Calculated properties

Calculations on ordered CsSr0.5Ca0.5As (P-4m2) with r²SCAN+rVV10 yield a Cs 5p orbital occupancy per atom of 6.0, a VBM-referenced center of mass of the occupied Cs 5p partial DOS of -9.34 eV, an As 4s orbital occupancy per atom of 1.8, a VBM-referenced center of mass of the occupied As 4s partial DOS of -8.58 eV, an As 4p orbital occupancy per atom of 4.9 and a VBM-referenced center of mass of the occupied As 4p partial DOS of -0.55 eV.
Calculations on LiCrW2O8 (C2/c) with r²SCAN+U yield a Cr 3d orbital occupancy per atom of 4.0, a VBM-referenced center of mass of the occupied Cr 3d partial DOS of -2.15 eV, a W 5d orbital occupancy per atom of 3.0, a VBM-referenced center of mass of the occupied W 5d partial DOS of -4.82 eV, an O 2p orbital occupancy per atom of 4.9 and a VBM-referenced center of mass of the occupied O 2p partial DOS of -3.23 eV.
Calculations on Sr2Ni(SeO3)2Cl2 (P2_1/c) with r²SCAN+U yield an O 2p orbital occupancy per atom of 5.0 and a VBM-referenced center of mass of the occupied O 2p partial DOS of -2.64 eV.
Calculations on ordered Ba0.5Ca0.5ZrO3 (P4/mmm) with r²SCAN yield a Ba 5p orbital occupancy per atom of 5.9, a VBM-referenced center of mass of the occupied Ba 5p partial DOS of -10.86 eV, a Zr 4d orbital occupancy per atom of 1.8, a VBM-referenced center of mass of the occupied Zr 4d partial DOS of -2.93 eV, an O 2p orbital occupancy per atom of 5.1 and a VBM-referenced center of mass of the occupied O 2p partial DOS of -1.80 eV.
Calculations on YSc2HfS6 (R3) with r²SCAN yield an Y 4d orbital occupancy per atom of 1.8, a Sc 3d orbital occupancy per atom of 1.6, a Hf 5d orbital occupancy per atom of 2.6, a S 3p orbital occupancy per atom of 4.8 and a centroid of the occupied S 3p PDOS (EF = 0) of -4.34 eV.
Calculations on YMnRhSi2 (I-4m2) with r²SCAN yield an Y 4d orbital occupancy per atom of 2.2, a centroid of the occupied Y 4d PDOS (EF = 0) of -2.81 eV, a Mn 3d orbital occupancy per atom of 5.7, a centroid of the occupied Mn 3d PDOS (EF = 0) of -2.96 eV, a Rh 4d orbital occupancy per atom of 8.4 and a centroid of the occupied Rh 4d PDOS (EF = 0) of -3.23 eV.
Calculations on Zr3WMn8 (P1) with r²SCAN yield a Zr 4d orbital occupancy per atom of 3.3, a centroid of the occupied Zr 4d PDOS (EF = 0) of -1.88 eV, a W 5d orbital occupancy per atom of 5.2, a centroid of the occupied W 5d PDOS (EF = 0) of -1.75 eV, a Mn 3d orbital occupancy per atom of 5.6 and a centroid of the occupied Mn 3d PDOS (EF = 0) of -2.90 eV.
Calculations on ScIr2Sn2 (Pmmn) with r²SCAN yield a Sc 3d orbital occupancy per atom of 1.8, a centroid of the occupied Sc 3d PDOS (EF = 0) of -2.64 eV, an Ir 5d orbital occupancy per atom of 8.2, a centroid of the occupied Ir 5d PDOS (EF = 0) of -2.93 eV, a Sn 5s orbital occupancy per atom of 1.4 and a centroid of the occupied Sn 5s PDOS (EF = 0) of -8.13 eV.
With r²SCAN, we obtain for FePd5Se (P4/mmm) a Fe 3d orbital occupancy per atom of 6.3, a centroid of the occupied Fe 3d PDOS (EF = 0) of -4.29 eV, a Pd 4d orbital occupancy per atom of 9.3, a centroid of the occupied Pd 4d PDOS (EF = 0) of -3.12 eV, a Se 4p orbital occupancy per atom of 4.3 and a centroid of the occupied Se 4p PDOS (EF = 0) of -5.48 eV.
With r²SCAN, we obtain for Ti3ZnC (Cmcm) a Ti 3d orbital occupancy per atom of 2.9, a centroid of the occupied Ti 3d PDOS (EF = 0) of -1.70 eV, a Zn 3d orbital occupancy per atom of 9.9, a centroid of the occupied Zn 3d PDOS (EF = 0) of -7.08 eV, a C 2p orbital occupancy per atom of 3.4 and a centroid of the occupied C 2p PDOS (EF = 0) of -3.43 eV.
With r²SCAN, we obtain for AgSnNb2S4 (P-3m1) a Nb 4d orbital occupancy per atom of 4.2, a centroid of the occupied Nb 4d PDOS (EF = 0) of -3.13 eV, a S 3p orbital occupancy per atom of 4.5 and a centroid of the occupied S 3p PDOS (EF = 0) of -4.07 eV.
Calculations on LaCoAl11 (C2/m) with r²SCAN yield a La 5d orbital occupancy per atom of 2.5, a centroid of the occupied La 5d PDOS (EF = 0) of -2.74 eV, a La 4f orbital occupancy per atom of 0.2, a centroid of the occupied La 4f PDOS (EF = 0) of -1.26 eV, a Co 3d orbital occupancy per atom of 8.1 and a centroid of the occupied Co 3d PDOS (EF = 0) of -1.91 eV.
Calculations on Ba2Pd5Ge4 (Fmmm) with r²SCAN yield a Ba 5p orbital occupancy per atom of 6.0, a centroid of the occupied Ba 5p PDOS (EF = 0) of -13.86 eV, a Pd 4d orbital occupancy per atom of 9.3, a centroid of the occupied Pd 4d PDOS (EF = 0) of -3.43 eV, a Ge 4s orbital occupancy per atom of 1.5 and a centroid of the occupied Ge 4s PDOS (EF = 0) of -8.91 eV.
Calculations on LiC6 (P6/mmm) with r²SCAN yield a C 2p orbital occupancy per atom of 2.9 and a centroid of the occupied C 2p PDOS (EF = 0) of -8.08 eV.
With r²SCAN, we obtain for BaEu2PtO5 (P-4b2) a Ba 5p orbital occupancy per atom of 5.9, a centroid of the occupied Ba 5p PDOS (EF = 0) of -12.02 eV, a Eu 5d orbital occupancy per atom of 1.2, a centroid of the occupied Eu 5d PDOS (EF = 0) of -3.39 eV, a Eu 4f orbital occupancy per atom of 6.3 and a centroid of the occupied Eu 4f PDOS (EF = 0) of -1.04 eV.
Calculations on ordered Hg0.75Zn0.25Se (I-42m) with r²SCAN+rVV10 yield a Hg 5d orbital occupancy per atom of 10, a centroid of the occupied Hg 5d PDOS (EF = 0) of -6.60 eV, a Zn 3d orbital occupancy per atom of 10, a centroid of the occupied Zn 3d PDOS (EF = 0) of -6.68 eV, a Se 4p orbital occupancy per atom of 5.0 and a centroid of the occupied Se 4p PDOS (EF = 0) of -2.59 eV.
With r²SCAN, we obtain for YNi4Sn (Cmmm) a Sn 5p orbital occupancy per atom of 3.1 and a centroid of the occupied Sn 5p PDOS (EF = 0) of -3.92 eV.
With r²SCAN, we obtain for CaIn2F6 (C2/c) an In 5s orbital occupancy per atom of 0.8, a VBM-referenced center of mass of the occupied In 5s partial DOS of -3.82 eV, an In 5p orbital occupancy per atom of 0.8, a VBM-referenced center of mass of the occupied In 5p partial DOS of -3.34 eV, a F 2p orbital occupancy per atom of 5.6 and a VBM-referenced center of mass of the occupied F 2p partial DOS of -3.80 eV.
With r²SCAN, we obtain for LiYHfS4 (Imma) an Y 4d orbital occupancy per atom of 1.7, a Hf 5d orbital occupancy per atom of 2.5, a S 3p orbital occupancy per atom of 4.8 and a VBM-referenced center of mass of the occupied S 3p partial DOS of -1.97 eV.
With r²SCAN, we obtain for RbCd2F5 (Immm) a Rb 4p orbital occupancy per atom of 6.0, a VBM-referenced center of mass of the occupied Rb 4p partial DOS of -7.43 eV, a Cd 4d orbital occupancy per atom of 10, a VBM-referenced center of mass of the occupied Cd 4d partial DOS of -4.80 eV, a F 2p orbital occupancy per atom of 5.8 and a VBM-referenced center of mass of the occupied F 2p partial DOS of -1.49 eV.
With r²SCAN+rVV10, we obtain for La4ScTe5 (I4/mmm) a La 5d orbital occupancy per atom of 2.3, a La 4f orbital occupancy per atom of 0.2, a centroid of the occupied La 4f PDOS (EF = 0) of -2.00 eV, a Sc 3d orbital occupancy per atom of 1.8, a centroid of the occupied Sc 3d PDOS (EF = 0) of -2.44 eV and a Te 5s orbital occupancy per atom of 1.6.
With r²SCAN, we obtain for ZrAsO4 (Cm) an O 2p orbital occupancy per atom of 4.9 and a VBM-referenced center of mass of the occupied O 2p partial DOS of -2.50 eV.
With r²SCAN+rVV10, we obtain for BaLaCuTe3 (Pnma) a Ba 5p orbital occupancy per atom of 6.0, a VBM-referenced center of mass of the occupied Ba 5p partial DOS of -13.39 eV, a La 5d orbital occupancy per atom of 2.0, a La 4f orbital occupancy per atom of 0.2, a VBM-referenced center of mass of the occupied La 4f partial DOS of -1.21 eV and a Cu 3d orbital occupancy per atom of 9.8.
Calculations on Pt2Ge3 (P2_1/m) with r²SCAN yield a Pt 5d orbital occupancy per atom of 8.9, a centroid of the occupied Pt 5d PDOS (EF = 0) of -4.16 eV, a Ge 4s orbital occupancy per atom of 1.5, a centroid of the occupied Ge 4s PDOS (EF = 0) of -8.82 eV, a Ge 4p orbital occupancy per atom of 2.6 and a centroid of the occupied Ge 4p PDOS (EF = 0) of -3.92 eV.